DFT results

the learned potential PET-MAD (on structures that it relaxed and DFT didn't) gives rhombohedral NaNbN2 (space group R-3m) (ion: Na, by: vacancy) a Na vacancy migration barrier from a machine-learned potential of 0.86 eV.
the learned potential PET-MAD (on structures that it relaxed and DFT didn't) predicts that tetragonal NaAcO2 (space group I4_1/amd) (ion: Na, by: vacancy) has a Na vacancy migration barrier from a machine-learned potential of 0.58 eV and an activation energy for sodium migration in all three dimensions by the vacancy mechanism, from a machine-learned interatomic potential of 0.58 eV.